Calculated properties

| compound | symmetry | theory | remark | result |
|---|---|---|---|---|
| Nb2Ta2Ti | C2/m | PET-OMAD-S (machine-learned potential) | - | lowest Γ-point phonon frequency excluding acoustic modes (imaginary reported as negative) 76.79 1/cm |
| Hg2Mo2O9Te | P2_1/c | HSE06 | - | computed direct gap Eg^dir 2.99 eV; computed electronic band gap Eg with SOC included 2.92 eV; computed minimum direct band gap with spin-orbit coupling 2.99 eV |
| La4GaGe2 | I-42d | r²SCAN | - | incompressibility 50 GPa |
| AsSc2Zr | Cmcm | r²SCAN | - | Fermi-level density of states 0.99 per eV per atom |
| a-Ge36Te35Se29 | - | r²SCAN+rVV10 | a learned potential made the glass | material density 4.92 g/cm³ |
| Br7Na3Pu | Cm | r²SCAN+rVV10 | - | E_above_hull 71 meV atom⁻¹; cohesive energy (E_coh) 3.22 eV per atom; D_calc 4.14 g/cm³; formation energy with SOC -1.640 eV per atom |
| Cs2PaUO6 | Fm-3m | r²SCAN | - | U-projected spin moment magnitude from a calculation with spin-orbit coupling 0.86 Bohr magnetons; total spin magnetization with SOC 0.94 μB per formula unit |
| Cl4I2K2Zr | I4/mmm | r²SCAN+rVV10 | - | effective mass of conduction electrons within the a–b plane 2.7 m₀; electron effective mass me* along the c direction 0.99 m₀ |
| Sr2RhIr3Ga4 | P-4m2 | r²SCAN | - | incompressibility 120 GPa |
| IrScTe | F-43m | HSE06 | - | computed bandgap energy 0.1 eV |
| chalcopyrite AlCuTe2 | - | GGA-PBEsol | - | formation energy -0.3 eV per atom |
| CaGaMgSr | F-43m | SevenNet-0 (machine-learned potential) | - | longitudinal sound speed in the polycrystalline material 3.373 km/s; polycrystalline shear wave velocity 1.432 km/s; elastic Debye temperature θD 155.4 K |